* Ba2Zn4In3Ge [P-4m2, No. 115]: r²SCAN lightness (L*) 78, a* 3, CIELAB yellow-blue coordinate b* 0.00, chroma C* 3
* Sc3Sn [P63/mmc, No. 194]: LDA lowest q = 0 optical phonon frequency ν_opt (minus sign if imaginary) 102.9 cm⁻¹
* strontium dioxide [Immm, No. 71]: AFQMC energy of cohesion 4.480 eV atom⁻¹
* La4NiIn [P21/m, No. 11]: r²SCAN log-log slope of magnetic moment versus volume 5.25, bulk modulus 32.1 GPa
* cubic YH2(111)/monoclinic Ba3P14(10-1) interface: r2SCAN+rVV10 with HSE06 band edges (remark: this method failed a lab check: a barrier's change between two metals on one substrate) barrier height ΦBn 0.53 eV, barrier height ΦBp 1.90 eV
* Li3AuBi [R3m]: r²SCAN volume per atom 19 Å^3/atom
* rock-salt MgO(100) grown on cubic SiC2N4(100): r2SCAN+rVV10 shortest nearest-neighbour distance across the interface 1.67 angstrom
* RbBiCr4O14 [P21/c, No. 14], Bi interstitial, host decomposition products as atomic reservoirs: r2SCAN with HSE06 band edges (remark: further charges may be stable) defect formation energy E^f for a mid-gap Fermi level 2.58 eV
* Al2SiTe [I-42d, No. 122], temperature: 300: GGA-PBEsol lattice thermal conductivity κl parallel to c at room temperature from Boltzmann transport calculations with the PBEsol functional 11.99 W m⁻¹ K⁻¹
* Ca2Pt3O8 [C2/m], at 300 K: r²SCAN median speed of the phonons responsible for heat conduction along the easiest heat-flow direction 2.1 km s⁻¹, median relaxation time of heat-carrying phonons along the highest-κ direction 22 ps
* La4PtS7 [C2/m, No. 12]: r²SCAN calculated band gap with SOC 0.00 eV
* Ta6W5Cr [Immm]: r²SCAN tantalum 5d occupation number per atom 4.0, EF-referenced center of mass of the occupied Ta 5d partial DOS -2.20 eV, tungsten 5d occupation number per atom 5.0, EF-referenced center of mass of the occupied W 5d partial DOS -2.07 eV, chromium 3d occupation number per atom 5.0, EF-referenced center of mass of the occupied Cr 3d partial DOS -1.98 eV
* americium(II) bromide [Pnma, No. 62]: r2SCAN+rVV10 ⟨V_Bader⟩(Am) 24.2 Å³, ⟨V_Bader⟩(Br) 36.3 Å³
* Ni7Ge [Fm-3m], +3.6% biaxial strain in the (001) plane, other dimensions held: GGA-PBEsol lowest q = 0 optical phonon frequency ν_opt (minus sign if imaginary) 92.96 cm⁻¹
* C5H8BrCuF2NO2 [P21/m, No. 11]: HSE calculated direct band gap 4.00 eV
* TlCa2PuBr8 [P2/m, No. 10]: r2SCAN+U Pu-site μ_spin magnitude (incl. SOC) 4.65 μB, total ms (with SOC) 4.86 μB per formula unit
* NiMn5S8 [F-43m]: HSE calculated Eg (one spin channel) 1.88 eV
* Y6PdSe5 [C2/m, No. 12]: r²SCAN absorption cross section per unit volume of a small sphere in water from 400 to 700 nm 29 μm²/μm³, absorption cross section per unit volume of a small sphere in water from 700 to 1350 nm 8.2 μm²/μm³
* tetragonal Sr2Nb5O9(001) grown on tetragonal Zr3Te(100): r2SCAN+rVV10 work of interfacial separation 2.25 J/m^2, shortest nearest-neighbour distance across the interface 2.23 angstrom, contact potential difference -0.631 eV
* wurtzite cadmium(II) selenide: r2SCAN+rVV10 hull distance 0.0 meV per atom, energy of cohesion 2.74 eV atom⁻¹, calculated density 5.59 g/cm3; vs measured: cohesive energy = 108.8 kcal/mol, density = 5.74 g/cm³ (300 K)
* Hf2V3Ge [P63/mmc, No. 194]: r²SCAN hafnium electric field gradient (Vzz) -14.5 ×10²¹ V/m², electric field gradient asymmetry η at the hafnium nucleus 0.07, magnitude of the Hf quadrupole coupling constant 1181 MHz, highest NQR transition frequency for Hf 253 MHz, vanadium electric field gradient (Vzz) -3.63 ×10²¹ V/m², electric field gradient asymmetry η at the vanadium nucleus 0.45
* In7GaP6Sb2 [Cm, No. 8], neutral vacancy on the In sublattice (site 2 of 5), 32 atoms per supercell: r2SCAN-L calculated E_gap (HOMO-LUMO) 0.000 eV
* Sc3InTi2Zn2N2 [Fmmm, No. 69]: GGA-PBEsol electronic DOS in a window of about ±0.4 eV centered on the Fermi energy 0.638 states/eV per atom
* MgIn2Te4 [R-3m]: r2SCAN+rVV10 Mg-projected ⟨ωph⟩ 198 cm⁻¹, In-projected ⟨ωph⟩ 115 cm⁻¹, Te-projected ⟨ωph⟩ 97 cm⁻¹
* LiHoGe [P-62m, No. 189]: r2SCAN + spin-orbit coupling (remark: The undoped crystal's own electrons and holes change the coefficient by 10 μV/K or more up to 10²⁰ per cm³ at 300 K, up to 10²⁰ at 600 K and up to 10²¹ at 900 K, and the second set's often at heavier doping and lower temperature too. Those values, of which some even have their sign reversed, hang on the overlap, and on giving electrons and holes the same relaxation time. r2SCAN can close a real gap. In the DFT code and without spin-orbit coupling, HSE06 gives these bands no gap) 300 K intrinsic carrier concentration 4.6e+19 cm⁻³, 600 K intrinsic carrier concentration 8.4e+19 cm⁻³, 900 K intrinsic carrier concentration 1.4e+20 cm⁻³
* Al3B2As5 [Imm2, No. 44]: PET-OMAD-S (machine-learned potential) polycrystalline shear modulus in the Voigt-Reuss-Hill approximation 50.91 GPa, VRH Young's modulus 127.5 GPa, νH 0.252, empirically estimated Vickers hardness 7.687 GPa, longitudinal wave speed cL in a polycrystal 6.046 km s⁻¹, polycrystalline transverse sound velocity 3.480 km s⁻¹
* cadmium diphosphide [Pna21, No. 33]: G0W0 from r2SCAN calculated G₀W₀ quasiparticle band gap 2.15 eV; vs measured: CdP2 (phase not stated): band gap = 2.02 eV
* K2LuIO6 [Fm-3m]: r²SCAN E(VB) − E(VB−1) 0.00 eV
* Li4TmY3Se8 [R-3m, No. 166]: r²SCAN hull distance 1 meV per atom, calculated density 4.94 g/cm3
* Fm-3m Ni(100) on Fm-3m HgF2(100): r2SCAN+rVV10 shortest nearest-neighbour distance across the interface 1.93 angstrom, interface dipole (ID) -2.34 eV
* In2CrVO6 [R3, No. 146]: r2SCAN+U net magnetization 0.5 μB/atom
* C19H10ClNO4 [Cc, No. 9]: r2SCAN+rVV10 hull distance 286 meV per atom, energy of cohesion 5.52 eV atom⁻¹, calculated density 1.66 g/cm3